| Crystal | Symmetry | Method | Result |
|---|---|---|---|
| Mn2DySi2 | I4/mmm, No. 139 | PBEsol | conventional cell volume 150.4 Å³; number of formula units Z 2 |
| CoMnO4 | Pmc21 | r2SCAN+U+rVV10 | conventional cell volume (12 atoms) 122.0 Å³ |
| copper(I) tetrathiophosphate | Pmn2<sub>1</sub> | HSE06 | conventional cell volume 281.6 Å³; number of atoms in the cell 16 |
| ZnCdSeTe | P3m1 | r²SCAN | conventional cell volume 114.2 Å³; number of formula units Z 1; volume per atom 28.56 Å³ |
| Hf<sub>5</sub>C<sub>2</sub>N<sub>3</sub> | I4/mmm | PBE | conventional cell volume 237.3 Å³; number of formula units Z 2; volume per atom 11.86 Å³ |
| La4CoNi3Al4 | Pmc21 | r2SCAN+rVV10 | conventional cell volume 469.4 Å³; number of atoms in the cell 24 |
| Zn<sub>4</sub>YSr<sub>2</sub>Si<sub>4</sub> | Immm | r²SCAN | conventional cell volume 444.6 Å³; number of atoms in the cell 22; volume per atom 20.21 Å³ |
| GdSi | Pnma | r2SCAN+D4 | conventional cell volume (Z = 4) 176.6 Å³ |